Calculated properties

r2SCAN+rVV10 predicts that amorphous Hf65Ta35 oxide (remark: a learned potential made the glass) has a Cahill-Pohl minimum thermal conductivity at 300 K of 0.88 W/(m K), a Cahill-Pohl minimum thermal conductivity at high temperature of 0.96 W/(m K), a longitudinal speed of sound of 4.46 km/s and a transverse speed of sound of 2.40 km/s.
r2SCAN+rVV10 gives ordered TlIn0.5Ga0.5I2 (space group P2/m) a field gradient Vzz (In) of 0.55 ×10²¹ V/m², a field gradient's asymmetry (In) of 0.82, a quadrupole coupling size (In) of 10.2 MHz, a highest NQR line (In) of 1.61 MHz, a field gradient Vzz (Ga) of 0.188 ×10²¹ V/m² and a field gradient's asymmetry (Ga) of 0.35.
r2SCAN+U gives Pb2CoWO6 (space group C2/m) an elastic constant (C46) of 2.3 GPa.
r2SCAN with spin–orbit coupling gives holes in Zr2SrF10 (space group C2/c) (remark: The holes are so heavy that they may hop rather than move in bands, which the calculation assumes) a Seebeck coefficient at 300 K (doping 1e+18 per cm³) of 765 μV/K, a Seebeck coefficient at 300 K (doping 1e+19 per cm³) of 566 μV/K, a Seebeck coefficient at 300 K (doping 1e+20 per cm³) of 369 μV/K and a Seebeck coefficient at 300 K (doping 1e+21 per cm³) of 174 μV/K.